First-principles data

Cs<sub>3</sub>HgCl<sub>5</sub>(001) in Pnma, terminated by Cl over Cs, from the bulk band edges by r2SCAN+rVV10 -> conduction band minimum below the vacuum level 3.17 eV
AgIn<sub>5</sub>Te<sub>8</sub>(001) in P-42m, terminated by half a layer of Ag over 2 Te, from the bulk band edges by r2SCAN+rVV10 -> conduction band minimum below the vacuum level 4.51 eV
Mg2SeS in P3m1, (10-10) surface, ending in MgSe over MgS, from the bulk band edges by HSE06 -> conduction band minimum below the vacuum level 3.30 eV
ordered AlSb<sub>0.75</sub>As<sub>0.25</sub>(210) in P-43m, terminated by Al over 2 Sb, from the bulk band edges by HSE06 -> conduction band minimum below the vacuum level 3.69 eV